At the r2SCAN+rVV10 level, La4As2P [Cmcm] shows a closest La–As contact distance of 2.92 Å and a closest La–P contact distance of 2.96 Å.
At the r2SCAN+U level, BaTi10O20 [P-1] shows a closest Ti–O contact distance of 1.88 Å and a closest Ba–O contact distance of 2.93 Å.
At the r²SCAN level, Ti3InB [Pm-3m] shows a closest Ti–B contact distance of 2.16 Å and a closest Ti–In contact distance of 3.05 Å.
At the r²SCAN level, Rb2SrNp2O7 [I4/mmm] shows a closest Np–O contact distance of 1.96 Å, a closest Sr–O contact distance of 2.85 Å and a closest Rb–O contact distance of 2.86 Å.
At the r²SCAN level, Ni3P [Cmcm] shows a closest Ni–P contact distance of 2.22 Å.
At the r2SCAN+rVV10 level, Nb4WSe10 [R3m] shows a closest W–Se contact distance of 2.56 Å and a closest Nb–Se contact distance of 2.60 Å.
According to r²SCAN, Zr2Co3 [Immm] has a distance between nearest cobalt atoms of 2.31 Å and a closest Zr–Co contact distance of 2.71 Å.
According to r²SCAN, SrB2O4 [Pbcn] has a closest B–O contact distance of 1.33 Å and a closest Sr–O contact distance of 2.52 Å.
At the r2SCAN+rVV10 level, C12H10CdCl2N6S2 [P2/c] shows a closest N–H contact distance of 1.03 Å, a closest C–H contact distance of 1.08 Å, a closest C–N contact distance of 1.18 Å, a distance between nearest nitrogen atoms of 1.26 Å, a distance between nearest carbon atoms of 1.37 Å and a closest C–S contact distance of 1.61 Å.
At the r²SCAN level, Nb2GaSb3 [P-4m2] shows a closest Ga–Sb contact distance of 2.71 Å, a closest Nb–Ga contact distance of 2.86 Å and a closest Nb–Sb contact distance of 2.86 Å.
At the r²SCAN level, Mg2Cu4Al3 [Cmce] shows a closest Cu–Al contact distance of 2.44 Å and a closest Mg–Cu contact distance of 2.73 Å.
According to r2SCAN+rVV10, Mn2Te2S [R-3m] has a closest Mn–S contact distance of 2.60 Å and a closest Mn–Te contact distance of 2.72 Å.
At the r²SCAN level, K2Np3TiO12 [R-3m] shows a closest Ti–O contact distance of 1.95 Å, a closest Np–O contact distance of 1.97 Å and a closest K–O contact distance of 3.20 Å.
According to r²SCAN, CaLa2Ru [C2/m] has a closest La–Ru contact distance of 2.67 Å and a closest Ca–Ru contact distance of 3.33 Å.
At the r²SCAN level, Zr6TiNb [I4/mmm] shows a closest Zr–Nb contact distance of 2.96 Å, a closest Zr–Ti contact distance of 2.96 Å and a distance between nearest zirconium atoms of 3.16 Å.
According to r2SCAN+rVV10, ThSn2F8 [C2/m] has a closest Sn–F contact distance of 2.16 Å and a closest Th–F contact distance of 2.29 Å.
At the r2SCAN+rVV10 level, RbSiHSe3 [C2/m] shows a closest H–Se contact distance of 1.78 Å, a closest Si–Se contact distance of 2.24 Å and a closest Rb–Se contact distance of 3.67 Å.
At the r2SCAN+rVV10 level, YSc5Sb6 [C2/m] shows a closest Sc–Sb contact distance of 2.89 Å and a closest Y–Sb contact distance of 3.03 Å.
At the r2SCAN+U level, CuMg6ZnO8 [P4/mmm] shows a closest Cu–O contact distance of 2.05 Å, a closest Mg–O contact distance of 2.06 Å and a closest Zn–O contact distance of 2.12 Å.
According to r²SCAN, La12YSn3 [P4/mmm] has a distance between nearest lanthanum atoms of 3.57 Å, a closest La–Sn contact distance of 3.57 Å and a closest La–Y contact distance of 3.60 Å.
At the r²SCAN level, MgAg5 [Cmmm] shows a closest Mg–Ag contact distance of 2.89 Å and a distance between nearest silver atoms of 2.90 Å.
At the r2SCAN+U level, Na3Ni3AsO8 [P-1] shows a closest As–O contact distance of 1.82 Å, a closest Ni–O contact distance of 1.91 Å and a closest Na–O contact distance of 2.27 Å.
According to r2SCAN+rVV10, Tl2NdBiS4 [P2/m] has a closest Bi–S contact distance of 2.83 Å, a closest Nd–S contact distance of 2.84 Å and a closest Tl–S contact distance of 3.20 Å.
According to r²SCAN, CaLa2Y6 [P-1] has a closest La–Y contact distance of 3.58 Å, a distance between nearest yttrium atoms of 3.61 Å and a closest Ca–Y contact distance of 3.65 Å.